## thorium protactinium nickel arsenide ThPaNi2As2 (P-3m1)
r²SCAN results
avg. Bader charge (Th): 1.73 e
avg. Bader charge (Pa): 1.64 e
avg. Bader charge (Ni): -0.57 e
avg. Bader charge (As): -1.12 e

## cubic YNiSb(110) on tetragonal BaSrTi2O6(100) [perovskite (110)]
r2SCAN+rVV10 with HSE06 band edges results
valence-band edge of YNiSb above that of BaSrTi2O6: 3.10 eV
conduction-band edge of YNiSb above that of BaSrTi2O6: 0.19 eV

## C6H15NO8 (P2_1)
r2SCAN+rVV10 results
volume per atom: 7.9 Å3/atom

## Sc6GeS5 (C2/m)
r²SCAN results
ΔH_f: -1.94 eV atom⁻¹

## WMo3S6Te2 (P3m1), +2.4% (0001) biaxial strain, out-of-plane dimension fixed
rVV10 results
remark: doubtful: the gap is so narrow that the bands may be crossed or inverted
computed direct band gap: 0.957 eV

## YSAG (Y3Sc2Al3O12)
HSE06+D3 results
ΔH_f: -3.65 eV atom⁻¹

## rubidium lithium niobium chloride RbLiNbCl6 (P-31c)
r2SCAN+rVV10 results
Rb 4p orbital occupancy per atom: 6.0
centre of gravity of the occupied Rb 4p states with respect to the top of the valence band: -10.82 eV
Nb 4d orbital occupancy per atom: 3.5
Cl 3p orbital occupancy per atom: 5.5
centre of gravity of the occupied Cl 3p states with respect to the top of the valence band: -3.81 eV

## Al3As2Sb (Imm2)
PET-MAD-S 1.6 (machine-learned potential) results
bulk modulus B: 60 GPa